Calculated properties

r2SCANh predicts that AlAgSiTe$_{2}$Se$_{2}$ (C2, #5) (C2 order with 100% unlike pairs) has a theoretical VBM–CBM gap of 2.60 eV.
r2SCAN predicts that Re$_{4}$ZrB$_{5}$ (Cmcm, #63) has a theoretical VBM–CBM gap of 0.00 eV.
HSE06 predicts that MgBaPH (P6$_{3}$mc, #186) has a theoretical VBM–CBM gap of 1.91 eV.
vdW-DF-C09 gives NaO$_{3}$ (P2$_{1}$, #4) (+0.5% uniaxial strain along [001]) a theoretical VBM–CBM gap of 0.00 eV.
HSE06 gives Cs3Cu2F7 (I4/mmm) a theoretical VBM–CBM gap of 2.96 eV.
HSE06 gives Ga$_{3}$BP$_{4}$ (I-42m, #121) (at 12 GPa) a theoretical VBM–CBM gap of 1.71 eV.
HSE06 gives C$_{10}$H$_{18}$P$_{2}$Pb (C2/c, #15) a theoretical VBM–CBM gap of 2.57 eV.
HSE06 gives Rb2MgNiH6 (P-3m1) a theoretical VBM–CBM gap of 2.77 eV.